Computed values

In2SnTe in I-42d by r2SCAN+rVV10 -> DOS-weighted average of E − E_VBM over occupied Sn 5p states -2.09 eV, n(Te 5s) per atom summed over filled states 1.7, DOS-weighted average of E − E_VBM over occupied Te 5s states -11.52 eV, n(Te 5p) per atom summed over filled states 4.3, DOS-weighted average of E − E_VBM over occupied Te 5p states -3.03 eV
CdCl8PbSr2 in P2/m by r2SCAN+rVV10 -> DOS-weighted average of E − E_VBM over occupied Cl 3p states -1.64 eV